First-principles data

Formula; Symmetry; System; measured; Method; Remark; Calculated bandgap energy [eV]
tetragonal AlBN2; P-4m2; +2% biaxial strain in the (110) plane; -; PBE; -; 3.06
monoclinic KSbTe2; C2/c; -; -; HSE06; -; 1.35
Mg2Si; Fm-3m; -; band gap 0.8 eV (approximate value); HSE06; -; 0.59
TbPd2Ge2; I4/mmm; -; -; r2SCAN; 4f levels left out; 0.00
SrC2-II; C2/c; -; -; HSE06; -; 3.48
monoclinic SiCH2Cl2; Cc; -; -; HSE06; -; 7.00
rhombohedral AcZn3N3; R-3; -; -; HSE06; -; 1.91
trigonal GaBNP; P3m1; -; -; HSE06; -; 1.46